{"compound": "Sr2AgZn3Si4", "space_group": "P-4m2", "method": "r2SCAN", "D(E_F) [per eV per atom]": 0.32}